Calculations on PdAl2 with cobalt occupying 3 out of 7 palladium sites with DFT-r2SCAN (remark: it fails the test of stability) yield a volume change on forming from the elements of 7.62 %, a heat of formation of -0.462 eV/atom and an energy above competing phases of 0.13 eV/atom. With DFT-r2SCAN, we obtain for Ni3Sn2 with 6 of 12 Ni atoms replaced by Cu and 3 of 8 Sn atoms by Al (remark: it fails the test of stability) a volume change on forming from the elements of -8.20 %, a heat of formation of -0.239 eV/atom and an energy above competing phases of 0.056 eV/atom. With DFT-r2SCAN, we obtain for Pd2Sn with 8 of 16 Pd atoms replaced by Pt and 3 of 8 Sn atoms by Zn a volume change on forming from the elements of -9.39 %, a heat of formation of -0.5177 eV/atom and an energy above competing phases of 0.0312 eV/atom. Calculations on pure NiBi3 with DFT-r2SCAN yield a volume change on forming from the elements of -8.64 %, a heat of formation of 10.00 kJ/mol, an energy above competing phases of 10.0 kJ/mol, a Young's modulus of 25.3 GPa, a bulk modulus of 22 GPa and a shear modulus of 10 GPa. With DFT-r2SCAN, we obtain for Au3In with nickel occupying 7 out of 18 gold sites (remark: it fails the test of stability) a volume change on forming from the elements of -8.65 %, a heat of formation of -0.0829 eV/atom and an energy above competing phases of 0.055 eV/atom. Calculations on Cu5Sn4 with 6 of 15 Cu atoms replaced by Ni and 2 of 12 Sn atoms by In with DFT-r2SCAN yield a volume change on forming from the elements of -8.69 %, a heat of formation of -0.150 eV/atom and an energy above competing phases of -0.0044 eV/atom. Calculations on PdSn3 with Zn on 2 of 8 Pd sites and Al on 10 of 24 Sn sites with DFT-r2SCAN (remark: it fails the test of stability) yield a volume change on forming from the elements of -1.56 %, a heat of formation of -0.2409 eV/atom and an energy above competing phases of 0.1389 eV/atom. With DFT-r2SCAN, we obtain for PdSn with Fe on 2 of 12 Pd sites and Bi on 6 of 12 Sn sites (remark: it fails the test of stability) a volume change on forming from the elements of -8.77 %, a heat of formation of -0.312 eV/atom and an energy above competing phases of 0.078 eV/atom. Calculations on Au3In with iron occupying 4 out of 18 gold sites with DFT-r2SCAN (remark: it fails the test of stability) yield a volume change on forming from the elements of -4.36 %, a heat of formation of -0.0576 eV/atom and an energy above competing phases of 0.084 eV/atom. With DFT-r2SCAN, we obtain for Au8Al3 with 16 of 32 Au atoms replaced by Ag and 4 of 12 Al atoms by In (remark: it fails the test of stability) a volume change on forming from the elements of -2.58 %, a heat of formation of -0.200 eV/atom and an energy above competing phases of 0.0094 eV/atom. Calculations on PtPb2 with DFT-r2SCAN yield a volume change on forming from the elements of -7.93 %, a heat of formation of -49.5 kJ/mol, an energy above competing phases of 16.5 kJ/mol, a Young's modulus of 45.9 GPa, a bulk modulus of 83 GPa and a shear modulus of 16 GPa. With DFT-r2SCAN, we obtain for AgIn2 with iron occupying 2 out of 8 silver sites a volume change on forming from the elements of -4.89 %, a heat of formation of 0.00665 eV/atom and an energy above competing phases of 0.039 eV/atom. With DFT-r2SCAN, we obtain for Cu3Sn with 3 of 30 Cu atoms replaced by Pt and 2 of 10 Sn atoms by Bi (remark: it fails the test of stability) a volume change on forming from the elements of -9.35 %, a heat of formation of -0.0276 eV/atom and an energy above competing phases of 0.095 eV/atom. With DFT-r2SCAN, we obtain for Au3In with nickel occupying 5 out of 18 gold sites a volume change on forming from the elements of -7.87 %, a heat of formation of -0.0931 eV/atom and an energy above competing phases of 0.0471 eV/atom. With DFT-r2SCAN, we obtain for CuSn with Pt on 3 of 10 Cu sites and Al on 5 of 10 Sn sites (remark: it fails the test of stability) a volume change on forming from the elements of 1.33 %, a heat of formation of -0.2842 eV/atom and an energy above competing phases of 0.1680 eV/atom. With DFT-r2SCAN, we obtain for Pt2Al3 a volume change on forming from the elements of 1.74 %, a heat of formation of -525 kJ/mol and an energy above competing phases of -28.5 kJ/mol. With DFT-r2SCAN, we obtain for Ni3Al4 with cobalt occupying 5 out of 24 nickel sites a volume change on forming from the elements of -5.40 %, a heat of formation of -0.623 eV/atom and an energy above competing phases of 0.0053 eV/atom. With DFT-r2SCAN, we obtain for AuAl2 with gallium occupying 4 out of 14 aluminum sites a volume change on forming from the elements of 6.63 %, a heat of formation of -0.406 eV/atom and an energy above competing phases of 0.0032 eV/atom. With DFT-r2SCAN, we obtain for Cu10Sn3 with antimony occupying 2 out of 6 tin sites a volume change on forming from the elements of -9.47 %, a heat of formation of 0.0422 eV/atom and an energy above competing phases of 0.0581 eV/atom. Calculations on Ni3In with 7 of 18 Ni atoms replaced by Zn and 3 of 6 In atoms by Sb with DFT-r2SCAN (remark: it fails the test of stability) yield a volume change on forming from the elements of -14.5 %, a heat of formation of -0.105 eV/atom and an energy above competing phases of 0.15 eV/atom. Calculations on pure Ag3Sn with DFT-r2SCAN yield a volume change on forming from the elements of -5.20 %, a heat of formation of -5.16 kJ/mol, an energy above competing phases of -5.2 kJ/mol, a Young's modulus of 72.1 GPa, a bulk modulus of 89 GPa and a shear modulus of 26 GPa. Calculations on pure PdGa5 with DFT-r2SCAN yield a volume change on forming from the elements of -7.45 %, a heat of formation of -128.46 kJ/mol, an energy above competing phases of 7.02 kJ/mol, a Young's modulus of 113.600 GPa, a bulk modulus of 86.3 GPa and a shear modulus of 44.4 GPa. Calculations on Ni3Al4 with DFT-r2SCAN yield a volume change on forming from the elements of -4.88 %, a heat of formation of -441.56 kJ/mol, an energy above competing phases of -1.75 kJ/mol, a Young's modulus of 249.800 GPa, a bulk modulus of 154.0 GPa and a shear modulus of 101.600 GPa. Calculations on Cu9In4 with Ni on 18 of 36 Cu sites and Sb on 5 of 16 In sites with DFT-r2SCAN (remark: it fails the test of stability) yield a volume change on forming from the elements of -14.45 %, a heat of formation of -0.0723 eV/atom and an energy above competing phases of 0.0708 eV/atom. Calculations on Cu2Al3 with DFT-r2SCAN yield a volume change on forming from the elements of 2.93 %, a heat of formation of -93.10 kJ/mol and an energy above competing phases of -0.90 kJ/mol. Calculations on Pd2Sb with DFT-r2SCAN yield a volume change on forming from the elements of -14.1 %, a heat of formation of -131.7 kJ/mol, an energy above competing phases of -0.39 kJ/mol, a Young's modulus of 115 GPa, a bulk modulus of 137 GPa and a shear modulus of 42 GPa. Calculations on PdSn4 with 1 of 4 Pd atoms replaced by Co and 2 of 16 Sn atoms by Pb with DFT-r2SCAN yield a volume change on forming from the elements of -4.21 %, a heat of formation of -0.173 eV/atom and an energy above competing phases of 0.017 eV/atom. With DFT-r2SCAN, we obtain for Co3Sn2 with Au on 4 of 12 Co sites (remark: it fails the test of stability) a volume change on forming from the elements of -8.74 %, a heat of formation of 0.0110 eV/atom and an energy above competing phases of 0.11 eV/atom. Calculations on pure Pt3Zn with DFT-r2SCAN yield a volume change on forming from the elements of -2.00 %, a heat of formation of -140.8 kJ/mol, an energy above competing phases of -18.4 kJ/mol, a Young's modulus of 203 GPa, a bulk modulus of 235 GPa and a shear modulus of 75 GPa. Calculations on CuAl with nickel occupying 2 out of 10 copper sites with DFT-r2SCAN yield a volume change on forming from the elements of -0.989 %, a heat of formation of -0.328 eV/atom and an energy above competing phases of 0.0101 eV/atom. Calculations on Au3In with platinum occupying 2 out of 18 gold sites with DFT-r2SCAN yield a volume change on forming from the elements of -7.25 %, a heat of formation of -0.168 eV/atom and an energy above competing phases of 0.032 eV/atom. With DFT-r2SCAN, we obtain for Pt3In2 with zinc occupying 4 out of 8 indium sites (remark: it fails the test of stability) a volume change on forming from the elements of 1.20 %, a heat of formation of -0.479 eV/atom and an energy above competing phases of 0.084 eV/atom.